Computed values

r²SCAN+rVV10 run on CsHg2Br5 (P21/m) finished: one-dimensional rms displacement of Cs atoms at 298 K = 0.200 angstrom, one-dimensional rms displacement of Hg atoms at 298 K = 0.215 angstrom, one-dimensional rms displacement of Br atoms at 298 K = 0.190 angstrom
SG4 run on BaSbAs2 (C2/m), under an applied pressure of 2 GPa finished: electronic density of states near the Fermi level (within about 0.2 eV) = 0.169 states/eV per atom
r²SCAN+rVV10 run on BaTeSe (Amm2) finished: density of states at the Fermi level with spin-orbit coupling = 0.22 per eV per atom
DFT (r2SCAN) run on strontium orthostannate (Sr2SnO4) (P4_2/ncm), v_Sn^{0} defect, Sn-rich regime finished: unrelaxed formation energy E_f = 12.20 eV, change in net magnetic moment = 2 μ_B
DFT (r2SCAN) run on NiPdO (P4/mmm) finished: principal EFG component Vzz at the Ni site = 2.18 ×10²¹ V/m², nickel electric field gradient (EFG) asymmetry parameter = 0.19, size of the Ni NMR quadrupolar coupling CQ = 8.52 MHz, position of the highest-frequency peak in the nickel NQR spectrum = 4.29 MHz, principal EFG component Vzz at the O site = 5.40 ×10²¹ V/m², oxygen electric field gradient (EFG) asymmetry parameter = 0.11
r²SCAN+rVV10 run on C6H6N4S2 (P21/c) finished: heat capacity per unit mass at constant volume and 298 K = 0.999 J/g·K
DFT (PBEsol) run on K2ZnSnSe4 (I-42m) finished: reciprocal of the direction-averaged inverse hole effective mass = 0.770 m₀, polycrystalline shear modulus in the Voigt-Reuss-Hill approximation = 14.36 GPa, Young's modulus (Voigt–Reuss–Hill average) = 36.00 GPa, elastic constant C11 = 42.20 GPa, elastic constant C12 = 13.89 GPa
r²SCAN+rVV10 run on TlAgTeO3 (Iba2) finished: K/G = 2.71, longitudinal speed of sound = 2.49 km/s, transverse wave speed cT = 1.24 km/s, Debye sound velocity vD = 1.39 km/s, Debye temperature θD = 160 K, κph,min = 0.41 W/(m·K)
r²SCAN with HSE06 band edges run on BaNbSbO6 (P-31c), Sb vacancy finished: unpaired electron count at charge +1 = 0.00, unpaired electron count at charge 0 = 1, unpaired electron count at charge -1 = 0.00, unpaired electron count at charge -2 = 1, unpaired electron count at charge -3 = 0.00, unpaired electron count at charge -5 = 0.00
r²SCAN+rVV10 run on AgGaTe3 (C2/c) finished: principal EFG component Vzz at the Ag site = -11.4 ×10²¹ V/m², silver electric field gradient (EFG) asymmetry parameter = 0.16
DFT (r2SCAN) run on Sc2MnCo3 (P6_3/mmc) finished: plasma frequency = 3.11 eV, Fermi-surface rms average of vF = 2.92 ×10⁵ m/s, ρ·λ = 17.0 ×10⁻¹⁶ Ω m², ωp,min = 3.03 eV, highest plasma frequency ωp in any direction = 3.27 eV, resistivity–mean free path product along the best axis = 16.5 ×10⁻¹⁶ Ω m²
DFT (r2SCAN) run on Sr2Ni2Ag (Immm) finished: ε2^inter(0.5 eV) = 34, ε2^inter(0.75 eV) = 25, ε2^inter(1 eV) = 23, ε2^inter(1.25 eV) = 22, ε2^inter(1.5 eV) = 19, ε2^inter(2 eV) = 15
r²SCAN+rVV10 run on P63mc CdS(11-20) on P-4m2 AlGaAs2(100) [zincblende (110)] finished: W_sep = 0.79 J m-2, minimum distance across the interface d_min = 2.24 angstrom, interface dipole (ID) = -0.07 eV
r²SCAN+DMFT at 600 K with a fixed double counting run on LuFeC2 (Amm2), double counting: fixed, bands: r2scan, kelvin: 600 finished: DMFT magnetic-ion character of the band-edge states (lesser of the two edge values, 0 if there is no gap or a broad band defines it) = 0.00 %
r²SCAN+rVV10 run on RbPuSn2F8 (P2/m) finished: avg. Bader vol. (Rb) = 24.2 Å³, avg. Bader vol. (Pu) = 17.9 Å³, avg. Bader vol. (Sn) = 21.9 Å³, avg. Bader vol. (F) = 14.9 Å³
DFT (r2SCAN) run on Y2AgGe2 (P4/mbm) finished: wavelength at the reflectance minimum = 690 nm, reflectance at the local minimum of the reflection spectrum = 39 %
DFT (r2SCAN) run on Sr3Zn8 (Immm) finished: calculated band gap = 0.0 eV
hybrid DFT (HSE06) run on Na2TlTiBr6 (P1) finished: calculated minimum direct band gap = 2.55 eV, calculated E_gap with SO coupling = 2.45 eV
DFT (r2SCAN) run on BaNiSi3 (Cmcm) finished: hyperbolic window width = 0.00 eV, mean ε2 over 800–2500 nm (interband only, no Drude term) = 34
r²SCAN with HSE06 band edges run on BaBiSbO6 (P-31c), F_O defect, reservoirs: phases into which the host would decompose (remark: further charges may be stable) finished: defect formation energy E^f for a mid-gap Fermi level = 0.63 eV
hybrid DFT (HSE06) run on Ce2Br5Cl (Pm) finished: largest sphere-integrated Ce moment magnitude = 0.99 μ_B
r²SCAN+rVV10 run on melt-quenched amorphous 74In2O3–26Ga2O3 (mol%) (remark: a learned potential made the glass) finished: specific heat capacity in the harmonic approximation at 100 K = 0.173 J/g·K, specific heat capacity in the harmonic approximation at 150 K = 0.250 J/g·K, specific heat capacity in the harmonic approximation at 200 K = 0.310 J/g·K, specific heat capacity in the harmonic approximation at 250 K = 0.353 J/g·K, specific heat capacity in the harmonic approximation at room temperature = 0.384 J/g·K, specific heat capacity in the harmonic approximation at 400 K = 0.423 J/g·K
r²SCAN, with independent particles run on Sc2Ni2Sn (P4/mbm) finished: thin-film extinction coefficient (k) at λ = 365 nm = 2.71, n (film, λ = 365 nm) = 2.40
DFT (r2SCAN) run on YZrRu6B4 (Pmmm) finished: product of resistivity and electron mean free path along the least favourable axis = 15.9 ×10⁻¹⁶ Ω m², spin polarization of the current = 2 %
DFT (r2SCAN) run on Pr3Pt2 (R-3) finished: density of states at the Fermi energy = 0.91 per eV per atom
DFT (r2SCAN) run on La4Si2O7S3 (I4_1/amd) finished: mean phonon frequency ⟨ω⟩ for La atoms = 126 cm⁻¹, mean phonon frequency ⟨ω⟩ for Si atoms = 578 cm⁻¹, mean phonon frequency ⟨ω⟩ for O atoms = 470 cm⁻¹, mean phonon frequency ⟨ω⟩ for S atoms = 206 cm⁻¹
DFT (r2SCAN) run on Ba2ZnB6O12 (P-1) finished: one-dimensional rms displacement of Ba atoms at 0 K = 0.039 angstrom, one-dimensional rms displacement of Zn atoms at 0 K = 0.046 angstrom, one-dimensional rms displacement of B atoms at 0 K = 0.057 angstrom, one-dimensional rms displacement of O atoms at 0 K = 0.063 angstrom
r²SCAN+U run on NiP4O12 (C2/c) finished: stiffness coefficient c44 = 37.9 GPa, stiffness coefficient c55 = 30.3 GPa, stiffness coefficient c66 = 39.0 GPa, stiffness coefficient c15 = -15.5 GPa, stiffness coefficient c25 = 1.3 GPa, stiffness coefficient c35 = -6.5 GPa
DFT (r2SCAN) run on half-Heusler TiPtSn, at a temperature of 600 K finished: median MFP of heat-carrying phonons = 62 nm, median group velocity of heat-carrying phonons = 2.4 km/s, τ_median of heat-conducting phonons = 22 ps
DD-RSH-CAM run on AgAlSiSe4 (I-4), Ti_Al defect finished: (+/0) level's depth below the conduction band minimum = 3.00 eV, (0/-) level relative to the valence band maximum = 2.23 eV
vdW-DF-cx run on Ca2ZrSnN4 (P2/m) finished: E_f = -1.2 eV atom⁻¹
r²SCAN+D3(BJ)-ATM run on La4Lu2O9 (P-3m1) finished: mean atomic volume = 15 Å3/atom